InNdPt4 in F-43m, cubic
functional: DFT-r2SCAN
unit cell volume: 448.6 Å³
number of formula units Z: 4